First-principles data

Q: What does DFT (r2SCAN) give for Mg2TaPd3Sb3 (Cc)?
A: The Bader volume averaged over Mg sites is 6.2 Å3, the Bader volume averaged over Ta sites is 16.4 Å3, the Bader volume averaged over Pd sites is 23.4 Å3 and the Bader volume averaged over Sb sites is 28.6 Å3.

Task: estimate the DFT (r2SCAN) result for Ta3NbMn4 (Pmmm).
Answer: Bader volume averaged over Ta sites 14.6 Å3, Bader volume averaged over Nb sites 13.9 Å3 and Bader volume averaged over Mn sites 13.8 Å3

Q: What does DFT (r2SCAN) give for Mn2Al3 (P-1)?
A: The Bader volume averaged over Mn sites is 16.2 Å3 and the Bader volume averaged over Al sites is 12.7 Å3.

Q: What does DFT (r2SCAN) give for Sr2CoRu3Si4 (P-4m2)?
A: The Bader volume averaged over Sr sites is 17.4 Å3, the Bader volume averaged over Co sites is 15.1 Å3, the Bader volume averaged over Ru sites is 20.7 Å3 and the Bader volume averaged over Si sites is 16.7 Å3.

Task: estimate the r2SCAN+rVV10 result for Rb2PaAt6 (Fm-3m).
Answer: Bader volume averaged over Rb sites 34.8 Å3, Bader volume averaged over Pa sites 23.1 Å3 and Bader volume averaged over At sites 58.0 Å3

Task: estimate the DFT (r2SCAN) result for La2Ir3PtSn4 (P-4m2).
Answer: Bader volume averaged over La sites 22.2 Å3, Bader volume averaged over Ir sites 25.6 Å3, Bader volume averaged over Pt sites 24.0 Å3 and Bader volume averaged over Sn sites 19.1 Å3

Task: estimate the DFT (r2SCAN) result for ordered Mg0.8Zn0.2Rh (P4/mmm).
Answer: Bader volume averaged over Mg sites 5.1 Å3, Bader volume averaged over Rh sites 22.6 Å3 and Bader volume averaged over Zn sites 11.0 Å3

Task: estimate the r2SCAN+rVV10 result for W2MoSe2S4 (P3m1).
Answer: Bader volume averaged over W sites 12.9 Å3, Bader volume averaged over Mo sites 13.3 Å3, Bader volume averaged over Se sites 24.3 Å3 and Bader volume averaged over S sites 21.9 Å3